DFT results

Crystal  Space group  Functional  Result
Hg3Pb2Se5  R3m, rhombohedral  DFT (r2SCAN)  conventional cell volume (hexagonal axes, 30 atoms) 994.0 Å³; volume per atom 33.13 Å³
CdHgZn4S6  P3m1, trigonal  DFT (PBEsol)  conventional cell volume (Z = 1) 253.5 Å³; volume per atom 21.13 Å³
Ge3Si2C  Imm2, orthorhombic  DFT (PBEsol)  conventional cell volume 210.3 Å³; number of formula units Z 2; volume per atom 17.52 Å³
FeRh4Ge3  P4/mmm, tetragonal  DFT (PBEsol)  conventional cell volume (Z = 1) 109.3 Å³; volume per atom 13.67 Å³